formula; symmetry; method; result
rhombohedral Ba8BiSb3I4; No. 166; r2SCAN+rVV10; "zz component of the Bi electric-field-gradient tensor in its principal axis system 11.8 ×10²¹ V/m²; (V_xx − V_yy)/V_zz at the Bi site 0.00; size of the Bi NMR quadrupolar coupling C_Q 120 MHz; frequency of the uppermost Bi NQR line 20.0 MHz; zz component of the Sb electric-field-gradient tensor in its principal axis system 5.16 ×10²¹ V/m²; (V_xx − V_yy)/V_zz at the Sb site 0.06"
trigonal rubidium thallium cadmium bromide (RbTlCdBr6); No. 149; r2SCAN+rVV10; "zz component of the Rb electric-field-gradient tensor in its principal axis system -1.64 ×10²¹ V/m²; (V_xx − V_yy)/V_zz at the Rb site 0.00; size of the Rb NMR quadrupolar coupling C_Q 5.30 MHz; frequency of the uppermost Rb NQR line 2.65 MHz; zz component of the Tl electric-field-gradient tensor in its principal axis system -0.85 ×10²¹ V/m²; (V_xx − V_yy)/V_zz at the Tl site 0.00"
orthorhombic intermetallic CaCu2Al3; No. 63; r²SCAN; "zz component of the Ca electric-field-gradient tensor in its principal axis system 1.33 ×10²¹ V/m²; (V_xx − V_yy)/V_zz at the Ca site 0.59; size of the Ca NMR quadrupolar coupling C_Q 1.31 MHz; frequency of the uppermost Ca NQR line 0.270 MHz; zz component of the Cu electric-field-gradient tensor in its principal axis system -2.21 ×10²¹ V/m²; (V_xx − V_yy)/V_zz at the Cu site 0.39"
tetragonal Tl2MnGeTe4; No. 121; r2SCAN+rVV10; "zz component of the Ge electric-field-gradient tensor in its principal axis system 0.86 ×10²¹ V/m²; (V_xx − V_yy)/V_zz at the Ge site 0.01; size of the Ge NMR quadrupolar coupling C_Q 4.05 MHz; frequency of the uppermost Ge NQR line 0.676 MHz; zz component of the Te electric-field-gradient tensor in its principal axis system 46.9 ×10²¹ V/m²; (V_xx − V_yy)/V_zz at the Te site 0.07"
triclinic C26H20N2O2S4; No. 2; r2SCAN+rVV10; "zz component of the O electric-field-gradient tensor in its principal axis system -14.2 ×10²¹ V/m²; (V_xx − V_yy)/V_zz at the O site 0.08; size of the O NMR quadrupolar coupling C_Q 8.81 MHz; frequency of the uppermost O NQR line 2.64 MHz; zz component of the N electric-field-gradient tensor in its principal axis system -6.05 ×10²¹ V/m²; (V_xx − V_yy)/V_zz at the N site 0.14"
monoclinic V(C4O4)F·2H2O; No. 14; r2SCAN+U+rVV10; "zz component of the V electric-field-gradient tensor in its principal axis system -8.25 ×10²¹ V/m²; (V_xx − V_yy)/V_zz at the V site 0.27; size of the V NMR quadrupolar coupling C_Q 10.4 MHz; frequency of the uppermost V NQR line 2.21 MHz; zz component of the F electric-field-gradient tensor in its principal axis system 11.0 ×10²¹ V/m²; (V_xx − V_yy)/V_zz at the F site 0.25"
KTl2Rh3F12; R-3m; r²SCAN; "zz component of the K electric-field-gradient tensor in its principal axis system 2.53 ×10²¹ V/m²; (V_xx − V_yy)/V_zz at the K site 0.00; size of the K NMR quadrupolar coupling C_Q 3.68 MHz; frequency of the uppermost K NQR line 1.84 MHz; zz component of the Tl electric-field-gradient tensor in its principal axis system -13.8 ×10²¹ V/m²; (V_xx − V_yy)/V_zz at the Tl site 0.00"
Ba2AgCo3F12; C2/m; r2SCAN+U; "zz component of the Ag electric-field-gradient tensor in its principal axis system 3.80 ×10²¹ V/m²; (V_xx − V_yy)/V_zz at the Ag site 0.28; zz component of the Ba electric-field-gradient tensor in its principal axis system 7.83 ×10²¹ V/m²; (V_xx − V_yy)/V_zz at the Ba site 0.36; size of the Ba NMR quadrupolar coupling C_Q 44.7 MHz; frequency of the uppermost Ba NQR line 22.8 MHz"
Y2Au2Al3; C2/m; r²SCAN; "zz component of the Y electric-field-gradient tensor in its principal axis system -3.22 ×10²¹ V/m²; (V_xx − V_yy)/V_zz at the Y site 0.99"
Rb2VTe3; P-1; r2SCAN+rVV10; "zz component of the V electric-field-gradient tensor in its principal axis system 4.80 ×10²¹ V/m²; (V_xx − V_yy)/V_zz at the V site 0.68; size of the V NMR quadrupolar coupling C_Q 6.04 MHz; frequency of the uppermost V NQR line 1.23 MHz"
CaCo5P3; Cmcm; r²SCAN; "zz component of the Ca electric-field-gradient tensor in its principal axis system -0.20 ×10²¹ V/m²; (V_xx − V_yy)/V_zz at the Ca site 0.19; size of the Ca NMR quadrupolar coupling C_Q 0.199 MHz; frequency of the uppermost Ca NQR line 0.043 MHz"
monoclinic Ba2CaCuMn2F14; No. 15; r2SCAN+U; "zz component of the Mn electric-field-gradient tensor in its principal axis system -6.42 ×10²¹ V/m²; (V_xx − V_yy)/V_zz at the Mn site 0.41; size of the Mn NMR quadrupolar coupling C_Q 51.2 MHz; frequency of the uppermost Mn NQR line 14.9 MHz"
tetragonal RbBS2O8; No. 130; r²SCAN; "zz component of the Rb electric-field-gradient tensor in its principal axis system 0.79 ×10²¹ V/m²; (V_xx − V_yy)/V_zz at the Rb site 0.00; size of the Rb NMR quadrupolar coupling C_Q 2.56 MHz; frequency of the uppermost Rb NQR line 1.28 MHz; zz component of the B electric-field-gradient tensor in its principal axis system -0.175 ×10²¹ V/m²; (V_xx − V_yy)/V_zz at the B site 0.00"
tetragonal intermetallic Zr8Mn; No. 139; r²SCAN; "zz component of the Mn electric-field-gradient tensor in its principal axis system -0.35 ×10²¹ V/m²; (V_xx − V_yy)/V_zz at the Mn site 0.00; size of the Mn NMR quadrupolar coupling C_Q 2.82 MHz; frequency of the uppermost Mn NQR line 0.847 MHz"
cubic holmium boride (HoB12); No. 225; r²SCAN; "zz component of the Ho electric-field-gradient tensor in its principal axis system 0.00 ×10²¹ V/m²; zz component of the B electric-field-gradient tensor in its principal axis system 1.14 ×10²¹ V/m²; (V_xx − V_yy)/V_zz at the B site 0.91; size of the B NMR quadrupolar coupling C_Q 1.12 MHz; frequency of the uppermost B NQR line 0.633 MHz"
tetragonal intermetallic LaRh2Al2; No. 129; r²SCAN; "zz component of the La electric-field-gradient tensor in its principal axis system -0.59 ×10²¹ V/m²; (V_xx − V_yy)/V_zz at the La site 0.00; size of the La NMR quadrupolar coupling C_Q 2.92 MHz; frequency of the uppermost La NQR line 0.625 MHz"